Calculated properties

Task: estimate the r2SCAN result for tetragonal ZnPd5S (space group P4/mmm).
Answer: interband contribution to ε2 at 3 eV 13 and interband contribution to ε2 at 5 eV 4.8

Task: estimate the BEEF-vdW result for tetragonal SnPbSe2 (space group P4/mmm) (under biaxial strain of +0.8% in the (001) plane).
Answer: strain-induced change in total energy 1.305 meV per atom and avg. in-plane stress (+ = tension) 0.884 GPa

Task: estimate the r2SCAN+rVV10 result for P-4m2 AlInAs2(112) [zincblende (110)] on Imma NiFe2O4(100) [spinel (110)].
Answer: work of separation 1.66 J m⁻², shortest distance across the interface 1.77 Å and interface dipole barrier -0.36 eV

Q: What does r2SCAN+rVV10 give for monoclinic Tl3Li2KI6 (space group C2/m)?
A: The number of 3p electrons per potassium atom in filled states is 6.0, the occupied K 3p band center relative to the valence band maximum is -13.21 eV, the number of 6s electrons per thallium atom in filled states is 2.0, the occupied Tl 6s band center relative to the valence band maximum is -4.23 eV, the number of 6p electrons per thallium atom in filled states is 0.9 and the number of 5p electrons per iodine atom in filled states is 5.5.

Task: estimate the r2SCAN+rVV10 result for vacancy-ordered double perovskite Cs2TeBr6 (space group Fm-3m).
Answer: number of 5p electrons per cesium atom in filled states 6.0, occupied Cs 5p band center relative to the valence band maximum -6.95 eV, number of 5s electrons per tellurium atom in filled states 2.0, occupied Te 5s band center relative to the valence band maximum -10.84 eV, number of 5p electrons per tellurium atom in filled states 2.9 and number of 4p electrons per bromine atom in filled states 5.4

Q: What does r2SCAN give for Mg4InSn4 (space group I4/m)?
A: The volume-normalised absorption cross-section of a small spherical particle in water over 400–700 nm is 7.0 μm²/μm³ and the volume-normalised absorption cross-section of a small spherical particle in water over 700–1350 nm is 1.5 μm²/μm³.

Q: What does r2SCAN+rVV10 give for an Al(001)/WO3(001) stack (remark: this method failed its lab check)?
A: The work of separation is 1.45 J m⁻², the adhesion energy Wad (capped at twice the metal's surface energy) is 1.45 J m⁻² and the contact angle (CA) is 78 °.

Q: What does r2SCAN give for tetragonal LB4 (space group I4_1cd)?
A: The centroid of the Li-projected phonon DOS is 343 cm^-1, the centroid of the B-projected phonon DOS is 901 cm^-1 and the centroid of the O-projected phonon DOS is 588 cm^-1.

Task: estimate the r2SCAN+rVV10 result for monoclinic C16H12CdN2O8 (space group P2/c).
Answer: hydrostatic bulk modulus 12.5 GPa

Task: estimate the r2SCAN result for BaRhZnGa (space group R3m).
Answer: zz component of the Ba electric-field-gradient tensor in its principal axis system -16.2 ×10²¹ V/m², quadrupole asymmetry parameter for barium 0.00, magnitude of the Ba quadrupole coupling constant 92.4 MHz, highest pure quadrupole resonance frequency of barium 46.2 MHz, zz component of the Rh electric-field-gradient tensor in its principal axis system 9.14 ×10²¹ V/m² and quadrupole asymmetry parameter for rhodium 0.00

Q: What does r2SCAN give for monoclinic NaIrS2O8 (space group C2/m)?
A: The energy offset between the first and second valence bands is 0.22 eV.

Task: estimate the HSE06 result for La on Hf's site next to Mg on Hf's site in HfO2 (space group Pca21).
Answer: metastable E(-/2-) - E_VBM 1.92 eV, metastable E_CBM - E(-/2-) 4.16 eV, metastable E(2-/3-) - E_VBM 1.57 eV and metastable E_CBM - E(2-/3-) 4.51 eV

Task: estimate the r2SCAN+rVV10 result for amorphous Ti0.6Ta0.35Al0.05O2.15 (remark: a learned potential made the glass).
Answer: density (d) 5.550 g/cm3, Young's modulus (Y) 105.455 GPa, average cation coordination number 5.616, mean bond length 1.945 Å and ΔE_form -3.178 eV per atom

Task: estimate the HSE06 result for rhombohedral Tc2SnSrO6 (space group R3).
Answer: net spin moment 0.0 μB/atom

Q: What does r2SCAN+rVV10 give for orthorhombic Pu2AgRbS4 (space group Cmcm)?
A: The average electron effective mass is 4.80 m_0.

Task: estimate the PBEsol result for tetragonal Pt4MgCa2Ge3 (space group P-4m2) (under biaxial strain of -2% in the (110) plane).
Answer: calculated band gap 0.0 eV